Computed values

[r2SCAN shifted to the HSE06 gap] Tl3PaV2S6 in C2/m: refractive index at 589 nm approximately along c* = 3.07, n(589 nm) at 6° from the a axis = 3.43, refractive index for 589 nm light polarised parallel to the b-axis = 3.51
[r2SCAN shifted to the HSE06 gap] orthorhombic ScCm₂TaO₇ in Imma: index of refraction for a-polarized light (589 nm) = 2.17, refractive index for 589 nm light polarised parallel to the b-axis = 2.12, n (E ∥ c, λ = 589 nm) = 2.15
[r2SCAN+rVV10 shifted to the HSE06 gap] tetragonal NOClF₄ in I4cm: refractive index at 589 nm (E ⊥ c) = 1.76, n (E ∥ c, λ = 589 nm) = 1.92
[r2SCAN+rVV10 shifted to the HSE06 gap] rhombohedral NiS₂ in R-3m: refractive index at 589 nm (E ⊥ c) = 4.54, n (E ∥ c, λ = 589 nm) = 3.67